Simulation summary

When MnMoSe4 (space group P-6m2) (at 300 K) is calculated with r²SCAN+rVV10, the lattice thermal conductivity within one 100 nm grain (a) is 18 W/(m K), the lattice thermal conductivity within one 100 nm grain (b) is 18 W/(m K) and the lattice thermal conductivity within one 100 nm grain (c) is 0.72 W/(m K).
We ran DFT (r2SCAN) on orthorhombic Ga₂Rh₄Y (space group Pnma) and found that its energy of formation is -0.75 eV per atom.
We ran DFT (r2SCAN) on tetragonal BaIn₆Mg (space group P4/mmm) and found that its unscreened plasma energy of free electrons is 4.44 eV, its least unscreened plasma energy over polarisations is 3.20 eV, its lowest plasmon is 10.64 eV, its plasmonic quality −ε1/ε2 at 633 nm is 0.27, its sunlight absorbed by an opaque piece is 31 % and its daylight through a 10 nm film is 19 %.
We ran DFT (r2SCAN) on Sr2AgRhO5 (space group Cmcm) and found that its states at the Fermi level is 0.32 per eV per atom.
We ran DFT (r2SCAN) on Pd3PtB2 (space group Pm) and found that its states at the Fermi level per eV per atom of its element (Pd 4d) is 0.19, its states at the Fermi level per eV per atom of its element (Pt 5d) is 0.21 and its states at the Fermi level per eV per atom of its element (B 2p) is 0.22.
When Mn3PtS8 (space group R-3m) (at 600 K) is calculated with r²SCAN+rVV10, the lattice thermal conductivity within one 100 nm grain (a) is 9.8 W/(m K), the lattice thermal conductivity within one 100 nm grain (b) is 9.8 W/(m K) and the lattice thermal conductivity within one 100 nm grain (c) is 0.81 W/(m K).
When rhombohedral BiFe₂InO₆ (space group R3) is calculated with r²SCAN+U and HSE06 (remark: signs depend on the cell's orientation), the piezoelectric stress coefficient (e11) is -0.01 C/m², the piezoelectric stress coefficient (e14) is 0.18 C/m², the piezoelectric stress coefficient (e15) is 0.64 C/m², the piezoelectric stress coefficient (e22) is 0.03 C/m², the piezoelectric stress coefficient (e31) is 1.12 C/m² and the piezoelectric stress coefficient (e33) is 2.00 C/m².
We ran r²SCAN with HSE06 band edges on Hf_Si in hexagonal HfO₉Si₃Sr (space group P6̄c2) and found that its unpaired electrons (charge +1) is 1, its unpaired electrons (charge 0) is 0.00, its unpaired electrons (charge -1) is 1 and its unpaired electrons (charge -2) is 0.00.
We ran DFT (r2SCAN) on tetragonal GeLaRu (space group P4/nmm) and found that its superconducting temperature at other mu star (0.10) is 2.5 K and its superconducting temperature at other mu star (0.16) is 1.0 K.
We ran DFT-PBEsol on rhombohedral BIn₄NP₄ (space group R3m) (-3.6% uniaxial strain parallel to [0001]) and found that its volume is 20.1 Å³ per atom.
We ran DFT (r2SCAN) on YPdPtIn (space group P-6m2) and found that its colour CIELAB (L*) is 73, its colour CIELAB (a*) is 4, its colour CIELAB (b*) is 5 and its colour CIELAB (C*) is 7.
We ran DFT (r2SCAN) on tetragonal Ir₂TaZn (space group I4/mmm) and found that its unscreened plasma energy of free electrons is 5.63 eV, its least unscreened plasma energy over polarisations is 2.99 eV, its lowest plasmon is 18.12 eV, its sunlight absorbed by an opaque piece is 44 %, its daylight through a 10 nm film is 20 % and its width of hyperbolic range is 1.04 eV.
When trigonal K₂O₈V₂Zr (space group P3̄) is calculated with DFT (r2SCAN), the field gradient Vzz (K) is -2.65 ×10²¹ V/m², the field gradient's asymmetry (K) is 0.00, the quadrupole coupling size (K) is 3.87 MHz, the highest NQR line (K) is 1.93 MHz, the field gradient Vzz (Zr) is -0.73 ×10²¹ V/m² and the field gradient's asymmetry (Zr) is 0.00.
When the V_Ca-Na_Ca associate in fluorite CaF₂ is calculated with hybrid DFT (HSE06) (remark: the host may rearrange around Na_Ca–v_Ca(-1)), the transition level above valence band (-1/-2) is 2.52 eV and the transition level below conduction band (-1/-2) is 6.93 eV.
When tetragonal InOY₃ (space group I4/mmm) is calculated with DFT (r2SCAN), the reflectance (450 nm) is 40 %, the reflectance (550 nm) is 48 %, the reflectance (633 nm) is 55 % and the reflectance (650 nm) is 55 %.
When tetragonal Cu₃NbO₄ (space group I4̄2m) is calculated with r²SCAN + spin-orbit coupling (remark: The undoped crystal's own electrons and holes change the coefficient by 10 μV/K or more up to 10²¹ per cm³ at 300 K, up to 10²¹ at 600 K and up to 10²¹ at 900 K, and the second set's often at heavier doping and lower temperature too. Those values, of which some even have their sign reversed, hang on the overlap, and on giving electrons and holes the same relaxation time. r2SCAN can close a real gap. HSE06 gives these bands a gap of 1.35 eV), the undoped carriers of each sign (300 K) is 5e+19 per cm³, the undoped carriers of each sign (600 K) is 1.4e+20 per cm³ and the undoped carriers of each sign (900 K) is 2.5e+20 per cm³.
When In5S5Cl (space group P21/m) is calculated with r²SCAN shifted to the HSE06 gap, the refractive index at long wavelengths is 2.63, the electronic permittivity is 6.93, the refractive index at 589 nm is 2.91, the birefringence at long wavelengths is 0.106, the birefringence at 589 nm is 0.245 and the onset of direct absorption at 1 per μm is 2.07 eV.
When orthorhombic O₆P₂Sb (space group Cmcm) is calculated with DFT (r2SCAN), the reflectance (450 nm) is 10 %, the reflectance (550 nm) is 8 %, the reflectance (633 nm) is 8 % and the reflectance (650 nm) is 8 %.
When monoclinic As₂Fe₂O₇ (space group C2/m) is calculated with DFT-PBEsol, the net moment is 0.73 μB per atom.
We ran r²SCAN+rVV10 on orthorhombic Ba₂PbPuS₅ (space group Cmc2₁) and found that its field gradient Vzz (Pb) is -25.2 ×10²¹ V/m² and its field gradient's asymmetry (Pb) is 0.89.
We ran r²SCAN+rVV10 on orthorhombic BBiY₃ (space group Cmmm) and found that its states at Fermi level with spin-orbit coupling is 0.43 per eV per atom.
When OZn is calculated with DFT (r2SCAN), the isotropic shear modulus is 43.0 GPa, the isotropic Young's modulus is 118 GPa, the isotropic Poisson's ratio is 0.369, the elastic constant C11 is 211 GPa, the elastic constant C13 is 112 GPa and the elastic constant C33 is 221 GPa. In the lab, it shows a shear modulus of 46 GPa (wurtzite, Voigt average from measured single-crystal stiffnesses), a Young's modulus of 129 GPa (approximate, value used for microwire), a Poisson's ratio of 0.348 (ceramic, 298 K, 1.8% porosity), a C11 of 207 GPa (wurtzite, 298 K), a C13 of 105.1 GPa (single crystal) and a C33 of 210.9 GPa (zincite, single crystal, 298 K).
We ran DFT-PBEsol on rhombohedral AsIr₄Sb₃Se₄ (space group R3) and found that its mean electronic relative permittivity is 18.23 and its long-wavelength refractive index (mean over directions) is 4.269.
When monoclinic CrF₆FeK (space group C2/c) is calculated with r²SCAN+U, the net moment is 0.78 μB per atom.
We ran PET-OMat-S (machine-learned potential) on tetragonal MgPd₆Re (space group I4mm) and found that its energy of formation is -0.17 eV per atom.
When trigonal La₂O₃(0001) deposited on AgCu₂PS₄(110) is calculated with r²SCAN+rVV10 with HSE06 band edges, the valence offset (film less substrate) is -1.24 eV and the conduction offset (film less substrate) is 1.54 eV.
When rhombohedral AmLa₆O₁₂ (space group R3̄) is calculated with DFT (r2SCAN), the energy above hull is 0.0 meV/atom, the cohesive energy is 6.61 eV/atom, the density is 6.69 g/cm³ and the formation energy with spin-orbit coupling is -3.503 eV/atom.
When YGe(001) grown on MgO(100) is calculated with r²SCAN+rVV10, the shortest distance across is 2.40 Å and the interface dipole is 1.12 eV.
When orthorhombic SSc₃Se₂ (space group Immm) is calculated with DFT (r2SCAN), the colour CIELAB (L*) is 75, the colour CIELAB (a*) is 2, the colour CIELAB (b*) is 49 and the colour CIELAB (C*) is 49.
When monoclinic GdHfLiO₄ (space group C2/m) is calculated with DFT (r2SCAN), the energy of formation is -3.44 eV per atom.
We ran DFT (r2SCAN) on rhombohedral InPt₂Sr (space group R3̄m) and found that its mean Bader charge (Sr) is 1.45 e, its mean Bader charge (Pt) is -1.04 e and its mean Bader charge (In) is 0.63 e.
When the GaN/a-Al₀.₈Si₀.₂O₁.₁₆N₀.₂₉ interface is calculated with r²SCAN with hybrid band edges (remark: a learned potential made the glass; this method failed a lab check: barrier for electrons), the electron barrier is 2.946 eV.